{"formula": "Ag₂IrO₂(AsO₄)", "sg": "C2/m, no. 12", "xc": "r2SCAN", "net moment [μB/formula unit]": 0.00}
{"formula": "La₃MoAs₅", "sg": "P2₁/c, no. 14", "xc": "r2SCAN+rVV10", "net magnetic moment [μB/formula unit]": 0.00}
{"formula": "VFe₄Pd", "sg": "F4̄3m, no. 216", "xc": "r2SCAN", "remark": "doubtful", "total spin moment per formula unit [μB]": 8.14}
{"formula": "Y₄Cr₆Pt₇", "sg": "R3̄m, no. 166", "xc": "PBE", "net moment [μB per formula unit]": 0.00}
{"formula": "Sr₄Sn₃O₁₀", "sg": "Cmce, no. 64", "xc": "r2SCANh", "total magnetic moment [μB/formula unit]": 0.00}
{"formula": "Mg₄Mo₃O₁₃", "sg": "P4̄3m, no. 215", "xc": "PBE", "magnetic moment [μB per formula unit]": 0.00}
{"formula": "CuSbF₆", "sg": "P3m1, no. 156", "xc": "LDA+U", "remark": "another spin order may be lower", "net magnetic moment per formula unit [μB]": 0.61}
{"formula": "BeSi₂O₅", "sg": "P2/c, no. 13", "xc": "r2SCAN", "net moment per formula unit [μB]": 0.00}
{"formula": "SrRh₃Ga₂", "sg": "P6/mmm, no. 191", "xc": "r2SCAN", "total magnetic moment per formula unit [μB]": 0.00}
{"formula": "CsAgWSe₄", "sg": "I4̄, no. 82", "xc": "HSEsol", "net moment per formula unit [μB]": 0.00}
{"formula": "ScSnS2Br", "sg": "Pnma", "xc": "PBE", "magnetic moment [μB per formula unit]": 0.00}
{"formula": "Fe2SbSe4Br", "sg": "I4/m", "xc": "r2SCAN+rVV10", "magnetic moment [μB/formula unit]": 0.00}
{"formula": "FePt₂Ni", "sg": "Pmmm, no. 47", "xc": "r2SCAN", "total spin moment per formula unit [μB]": 4.91}
{"formula": "CrOF2", "sg": "C2/c", "xc": "AM05", "total magnetic moment [μB per formula unit]": 2.00}
{"formula": "RaLa4Ti4O15", "sg": "P-3c1", "xc": "r2SCAN", "total magnetic moment per formula unit [μB]": 0.00}
{"formula": "Hf15N16", "sg": "P-3m1", "xc": "r2SCAN+rVV10", "net magnetic moment [μB/formula unit]": 0.00}